Computed values

SrCaSn(100)/GaS(0001) junction
functional: r2SCAN+rVV10
interfacial work of separation: 0.41 J/m2
minimum distance across the interface d_min: 3.03 Å
interfacial dipole: -1.62 eV

GeSb2Te4(0001)/SrMg2Sb2(0001) junction
functional: r2SCAN+rVV10
interfacial work of separation: 0.41 J/m2
minimum distance across the interface d_min: 3.04 Å

hexagonal MoS2(0001)/InAs(110) junction, lattice match 2
functional: r2SCAN+rVV10
interfacial work of separation: 0.248 J/m2
minimum distance across the interface d_min: 3.16 Å
interfacial dipole: 0.126 eV

Ag3PS4(100)/SnO2(110) junction
functional: r2SCAN+rVV10
interfacial work of separation: 0.945 J/m2
minimum distance across the interface d_min: 2.31 Å
interfacial dipole: -1.13 eV

I41/amd TiO2(101) on Pmc21 ScAlN2(100) [wurtzite (11-20)]
functional: r2SCAN+rVV10
interfacial work of separation: 1.64 J/m2
minimum distance across the interface d_min: 1.83 Å
interfacial dipole: 2.01 eV

cubic GeTe(111)/Sb2TeSe2(0001) junction
functional: r2SCAN+rVV10
interfacial work of separation: 0.461 J/m2
minimum distance across the interface d_min: 3.21 Å

SrSn(010)/tetragonal BaTiO3(110) junction
functional: r2SCAN+rVV10
remark: this method failed a lab check: work of separation
interfacial work of separation: 1.03 J/m2

SrS2(100)/BiOCl(001) junction, lattice match 2
functional: r2SCAN+rVV10
interfacial work of separation: 0.380 J/m2
minimum distance across the interface d_min: 3.12 Å
interfacial dipole: -0.0896 eV

B13C2(0001)/NbGa3(101) junction
functional: r2SCAN+rVV10
interfacial work of separation: 3.82 J/m2
minimum distance across the interface d_min: 2.15 Å

LiBr(100)/monoclinic HfO2(10-1) junction
functional: r2SCAN+rVV10
interfacial work of separation: 0.735 J/m2
minimum distance across the interface d_min: 1.82 Å
interfacial dipole: -0.182 eV

Mg2PN3(100)/PbS(110) junction
functional: r2SCAN+rVV10
interfacial work of separation: 0.789 J/m2
minimum distance across the interface d_min: 2.33 Å
interfacial dipole: -0.896 eV

CsBr(110)/InAs(110) junction, lattice match 2
functional: r2SCAN+rVV10
interfacial work of separation: 0.245 J/m2
minimum distance across the interface d_min: 2.81 Å
interfacial dipole: -1.30 eV

CaTiO3(010)/AlGa3N4(010) [wurtzite (11-20)] junction
functional: r2SCAN+rVV10
interfacial work of separation: 2.60 J/m2
minimum distance across the interface d_min: 1.90 Å
interfacial dipole: 0.0302 eV

AlP(111)A/hexagonal Si3N4(0001) junction
functional: r2SCAN+rVV10
interfacial work of separation: 2.93 J/m2
minimum distance across the interface d_min: 1.83 Å
interfacial dipole: -1.44 eV

PaIr3(100)/LaCuOS(001) junction
functional: r2SCAN+rVV10
remark: this method failed a lab check: work of separation
interfacial work of separation: 3.73 J/m2

Im-3m Nb(110) on F-43m CdS(110)
functional: r2SCAN+rVV10
remark: this method failed a lab check: work of separation
interfacial work of separation: 2.39 J/m2

CaAg(010)/BeO(0001)A junction
functional: r2SCAN+rVV10
remark: this method failed a lab check: work of separation
interfacial work of separation: 1.14 J/m2

PdSe2(001)/monoclinic Ga2O3(100) junction
functional: r2SCAN+rVV10
interfacial work of separation: 0.485 J/m2
minimum distance across the interface d_min: 2.83 Å
interfacial dipole: -0.325 eV

Fm-3m MgO(100) on F-43m ZnSe(110)
functional: r2SCAN+rVV10
interfacial work of separation: 0.28 J/m2
minimum distance across the interface d_min: 2.95 Å
interfacial dipole: -0.04 eV

SiGe(110)/Si(110) junction
functional: r2SCAN+rVV10
interfacial work of separation: 3.48 J/m2
closest atomic contact across the interface: 2.35 Å
interfacial dipole: 0.07 eV

Ni(111)/hexagonal CdSe(10-10) junction
functional: r2SCAN+rVV10
remark: this method failed a lab check: work of separation
interfacial work of separation: 1.47 J/m2

BiGaO3(001)/rhombohedral Ga2O3(01-12) junction
functional: r2SCAN+rVV10
interfacial work of separation: 1.51 J/m2
minimum distance across the interface d_min: 1.83 Å
interfacial dipole: 1.55 eV

TiSi2(010) [Cmcm]/ScAlO3(001) junction
functional: r2SCAN+rVV10
remark: this method failed a lab check: work of separation
interfacial work of separation: 1.78 J/m2

Cmcm YSi(001) on Pnma NiGe(011)
functional: r2SCAN+rVV10
interfacial work of separation: 2.30 J/m2
minimum distance across the interface d_min: 2.32 Å
contact potential: -1.41 eV

P2O5(100)/BeS(110) junction
functional: r2SCAN+rVV10
interfacial work of separation: 0.448 J/m2
minimum distance across the interface d_min: 1.75 Å
interfacial dipole: -1.43 eV

Si2CN4(100)/RbErO2(10-14) junction
functional: r2SCAN+rVV10
interfacial work of separation: 1.34 J/m2
minimum distance across the interface d_min: 1.62 Å
interfacial dipole: 2.48 eV

PbSe(100)/RbF(100) junction
functional: r2SCAN+rVV10
interfacial work of separation: 0.276 J/m2
minimum distance across the interface d_min: 2.49 Å
interfacial dipole: 1.37 eV

Ca(110)/CdP2(100) junction
functional: r2SCAN+rVV10
remark: this method failed a lab check: work of separation
interfacial work of separation: 1.59 J/m2

P-3m1 NiTe2(0001) on P-4m2 AlGaAs2(112) [zincblende (110)]
functional: r2SCAN+rVV10
remark: this method failed a lab check: work of separation
interfacial work of separation: 0.43 J/m2

AuZn(110)/InGaSb2(100) [zincblende (110)] junction
functional: r2SCAN+rVV10
remark: this method failed a lab check: work of separation
interfacial work of separation: 1.22 J/m2

R-3m CaCN2(11-20) on P42/mnm SnO2(100)
functional: r2SCAN+rVV10
interfacial work of separation: 0.775 J/m2
minimum distance across the interface d_min: 2.18 Å
interfacial dipole: -1.84 eV

Al2TiO5(010)/orthorhombic perovskite BaTiO3(010) junction
functional: r2SCAN+rVV10
interfacial work of separation: 1.33 J/m2
minimum distance across the interface d_min: 1.83 Å
interfacial dipole: 1.81 eV